Calculated properties

Mn2Co3Al [Cmmm]; r²SCAN, from the Fermi surface; mean plasma frequency 3.28 eV
Re2N [P-31m]; r²SCAN, from the Fermi surface; mean plasma frequency 5.12 eV
AcPd2Sn2 [Fddd]; r²SCAN, from the Fermi surface; mean plasma frequency 3.64 eV